Task: estimate the DFT-r2SCAN result for orthorhombic NiCrTiS4 (Imma) (at T = 600 K) (remark: metallic, and in good metals electrons carry most of the heat; the lattice part leaves out scattering by electrons, so may be too high).
Answer: lattice thermal conductivity (a) 3.0 W/(m K), lattice thermal conductivity (b) 3.8 W/(m K) and lattice thermal conductivity (c) 2.7 W/(m K)

Q: What does DFT-r2SCAN give for orthorhombic GeO (P212121) (at T = 300 K)?
A: The lattice thermal conductivity (a) is 2.7 W/(m K), the lattice thermal conductivity (b) is 2.6 W/(m K) and the lattice thermal conductivity (c) is 2.6 W/(m K).

Task: estimate the DFT-r2SCAN result for Y2ZnS4 (Fd-3m) (at 600 K).
Answer: lattice thermal conductivity 3.1 W/(m K), isotopically pure lattice thermal conductivity 3.1 W/(m K), lattice thermal conductivity in 100 nm grains 1.8 W/(m K), lattice thermal diffusivity 1.8 mm²/s, isochoric heat capacity 1.72 MJ/(m³ K) and heat capacity weighted anharmonic linewidth percent of frequency 4.7

Q: What does r²SCAN+rVV10 give for rhombohedral Ba3GdInS6 (R-3c) (at T = 300 K)?
A: The lattice thermal conductivity (a) is 1.7 W/(m K), the lattice thermal conductivity (b) is 1.7 W/(m K) and the lattice thermal conductivity (c) is 2.4 W/(m K).

Task: estimate the r²SCAN+U result for monoclinic SrFe3(P2O7)2 (P21/c) (at T = 300 K).
Answer: lattice thermal conductivity (a) 3.1 W/(m K), lattice thermal conductivity (b) 2.6 W/(m K) and lattice thermal conductivity (c) 3.1 W/(m K)

Task: estimate the r²SCAN+rVV10 result for CaIn2Se4 (Cccm) (at 300 K).
Answer: lattice thermal conductivity 1.2 W/(m K), isotopically pure lattice thermal conductivity 1.3 W/(m K), lattice thermal conductivity in 100 nm grains 0.99 W/(m K), lattice thermal diffusivity 0.86 mm²/s, isochoric heat capacity 1.46 MJ/(m³ K) and heat capacity weighted anharmonic linewidth percent of frequency 3.4

Q: What does DFT-r2SCAN give for D022 VPt3 (I4/mmm) (at 300 K) (remark: metallic, and in good metals electrons carry most of the heat; the lattice part leaves out scattering by electrons, so may be too high)?
A: The lattice thermal conductivity (a) is 6.3 W/(m K), the lattice thermal conductivity (b) is 6.3 W/(m K) and the lattice thermal conductivity (c) is 5.7 W/(m K).

Q: What does DFT-r2SCAN give for gamma-TaON (at T = 300 K)?
A: The lattice thermal conductivity is 8.7 W/(m K), the isotopically pure lattice thermal conductivity is 8.7 W/(m K), the lattice thermal conductivity in 100 nm grains is 5.4 W/(m K), the lattice thermal diffusivity is 3.8 mm²/s, the isochoric heat capacity is 2.29 MJ/(m³ K) and the heat capacity weighted anharmonic linewidth percent of frequency is 1.9.

Q: What does DFT-r2SCAN give for Er2CdS4 spinel (at T = 600 K)?
A: The lattice thermal conductivity is 3.0 W/(m K), the isotopically pure lattice thermal conductivity is 3.0 W/(m K), the lattice thermal conductivity in 100 nm grains is 1.7 W/(m K), the lattice thermal diffusivity is 1.8 mm²/s, the isochoric heat capacity is 1.64 MJ/(m³ K) and the heat capacity weighted anharmonic linewidth percent of frequency is 3.8.

Q: What does DFT-r2SCAN give for orthorhombic Na3AlP2 (Ibam) (at T = 300 K)?
A: The lattice thermal conductivity (a) is 1.3 W/(m K), the lattice thermal conductivity (b) is 1.4 W/(m K) and the lattice thermal conductivity (c) is 1.9 W/(m K).

Q: What does DFT-r2SCAN give for triclinic Li3BP2O8 (P-1) (at T = 300 K)?
A: The lattice thermal conductivity (a) is 3.2 W/(m K), the lattice thermal conductivity (b) is 3.1 W/(m K) and the lattice thermal conductivity (c) is 3.0 W/(m K).

Task: estimate the r²SCAN+rVV10 result for tetragonal AgGa5Se8 (P-42m) (at T = 300 K).
Answer: lattice thermal conductivity (a) 4.0 W/(m K), lattice thermal conductivity (b) 4.0 W/(m K) and lattice thermal conductivity (c) 1.0 W/(m K)